LaPt$_3$B (lanthanum platinum boride) in No. 99 was studied in DFT-PBEsol, where its unit-cell volume (5 atoms) equals 81.76 Å³.
PtSe (platinum selenide) in No. 160 was studied in DFT-PBEsol, where its unit cell volume (hexagonal axes, Z = 9) equals 339.0 Å³.
NdCu4Al8 in I4/mmm was studied in DFT-r2SCAN, where its unit cell volume equals 396.2 Å³ and its number of formula units Z equals 2.
Zr2HfSnTe8 in P2/m was studied in WC, where its volume of the unit cell equals 363.5 Å³ and its number of formula units Z equals 1.
Within DFT-r2SCAN, the Sr-Hg-Sn compound Sr$_2$HgSn in No. 123 is found to have a volume of the conventional unit cell of 130.0 Å³, a number of formula units Z of 1 and a volume per atom of 32.51 Å³.
Sn4SiGe3 in Pm was studied in DFT-PBE, where its unit cell volume equals 235.0 Å³ and its number of formula units Z equals 1.
Within DFT-PBEsol, ZrNiZnAl in P-6m2 is found to have a conventional cell volume (Z = 2) of 121.4 Å³.
ordered Sn$_{0.5}$Ge$_{0.5}$Te in No. 6 was studied in r²SCAN+rVV10, where its cell volume equals 120.5 Å³, its number of atoms in the cell equals 4 and its volume per atom equals 30.12 Å³.
Sr3Zn3BiAs2H3 in R3 was studied in DFT-PBEsol, where its cell volume V (hexagonal axes) equals 690.4 Å³ and its number of atoms in the cell equals 36.
ordered Sn$_{0.5}$Ge$_{0.5}$ in No. 194 was studied in DFT-r2SCAN, where its volume of the conventional unit cell equals 96.32 Å³ and its number of atoms in the cell equals 4.
TaNbWC3 in Fmm2 was studied in DFT-HSE06, where its cell volume V equals 258.0 Å³, its number of atoms in the cell equals 24 and its volume per atom equals 10.75 Å³.
Within r²SCAN+rVV10, Mg$_2$ZnS$_3$ (magnesium zinc sulfide) in No. 36 is found to have a volume of the unit cell (24 atoms) of 514.6 Å³.
Within rev-vdW-DF2, MoReTe$_4$ (molybdenum rhenium telluride) in No. 187 is found to have a unit cell volume (6 atoms) of 153.3 Å³.
Ca$_6$FNSiSn in No. 216 was studied in vdW-DF3-opt1, where its cell volume equals 873.5 Å³, its number of formula units Z equals 4 and its volume per atom equals 21.84 Å³.
Within DFT-r2SCAN, TiCo$_2$H$_6$ (titanium cobalt hydride) in No. 71 is found to have a unit-cell volume (18 atoms) of 110.3 Å³ and a volume per atom of 6.130 Å³.
Within DFT-PBEsol, LaOS in No. 64 is found to have a cell volume of 454.1 Å³ and a number of formula units Z of 8.
hcp Al in P63/mmc was studied in DFT-PBEsol, where its volume of the unit cell (2 atoms) equals 32.74 Å³.
Within PW91, Na$_4$BaN$_2$ (sodium barium nitride) in No. 141 is found to have a conventional cell volume (28 atoms) of 627.7 Å³ and a volume per atom of 22.42 Å³.
KPtAs (potassium platinum arsenide) in No. 187 was studied in DFT-r2SCAN, where its unit cell volume (Z = 1) equals 78.09 Å³.
Within DFT-r2SCAN, WC-type tantalum arsenide is found to have a unit cell volume of 34.70 Å³ and a number of atoms in the cell of 2.
Within r²SCAN+rVV10, La$_4$IrSe$_3$ (lanthanum iridium selenide) in No. 65 is found to have a volume of the unit cell (Z = 2) of 452.2 Å³ and a volume per atom of 28.26 Å³.
Within DFT-PBEsol, Hf2SnC MAX phase in P63/mmc is found to have a unit cell volume of 135.6 Å³ and a number of atoms in the cell of 8.
Ca3Fe2Si3O12 in Ia-3d was studied in PBE+D3, where its unit cell volume (Z = 8) equals 1773 Å³.
VWSi$_4$ (vanadium tungsten silicide) in No. 12 was studied in PET-MAD-S 1.6 (machine-learned potential), where its cell volume equals 154.2 Å³ and its number of formula units Z equals 2.